Calculated properties

DFT (LDA) predicts that K2MnI2Cl4 (space group No. 139) (remark: doubtful: it includes the strain energy of another functional's geometry) has an alloy formation enthalpy from the Fm-3m parent compounds K2MnCl6 and K2MnI6 of 18.33 meV per atom.